Calculated properties

r2SCAN meta-GGA predicts that Ta3RhIr2 (space group P4/mmm) has a bare Drude plasma energy of 7.26 eV, a minimum unscreened plasma energy over polarizations of 6.87 eV, a solar absorptance of an opaque sample of 38 %, a VLT (10 nm film) of 18 %, a hyperbolic bandwidth of 0.00 eV and an avg. Im ε_inter for λ from 800 to 2500 nm of 16.

r2SCAN meta-GGA predicts that a (0001)-oriented Bi₂Mg₄O₉ surface (space group No. 165) (Mg-terminated, with 3 O beneath) has a γ_surf of 1.3 J m-2.